DFT results

formula; space group; method; remark; result
CuPt-ordered In2AsSb; R3m, #160; r2SCAN; -; "unit cell volume (hexagonal axes) 382.2 Å³; number of formula units Z 3"
tungsten molybdenum oxide (WMoO6); Pmm2, #25; PBEsol; -; "unit cell volume 111.5 Å³; number of atoms in the cell 8; volume per atom 13.94 Å³"
W4Sn2Te7SSe4; P1, #1; rev-vdW-DF2; -; "unit cell volume 463.6 Å³; number of atoms in the cell 18; volume per atom 25.76 Å³"
iron nickel selenide (Fe3Ni3Se4); Cm, #8; PET-OMat-S (machine-learned potential); -; "unit cell volume 332.2 Å³; number of formula units Z 2"
Ag2TeS; Cmc21; r2SCAN; -; "unit cell volume 398.7 Å³; number of formula units Z 4"
Ga2TeSe; P63mc, #186; r²SCAN+D3(BJ); -; "unit cell volume 219.6 Å³; number of formula units Z 2; volume per atom 27.45 Å³"
palladium nickel silicide (Pd2NiSi6); I4/mmm, #139; r2SCAN; -; "unit cell volume 269.3 Å³; number of atoms in the cell 18"
GeCP2H5I3; Amm2, #38; PET-OMAD-S (machine-learned potential); doubtful: it relaxed to a cell whose proportions differ from the given one's by over 8%; unit cell volume (24 atoms) 525.1 Å³
Pb3CdSe4; P4/mmm; LDA; -; "unit cell volume 208.3 Å³; number of atoms in the cell 8"
intermetallic YAgAuIn; I-4m2, #119; PBEsol; -; "unit cell volume 162.5 Å³; number of atoms in the cell 8"
Sc2Se3; R-3c; r²SCAN+rVV10; -; "unit cell volume (hexagonal axes) 720.3 Å³; number of atoms in the cell 30"
Pb9TiO11; P4; PBE+D3(BJ); -; "unit cell volume (Z = 1) 387.2 Å³; volume per atom 18.44 Å³"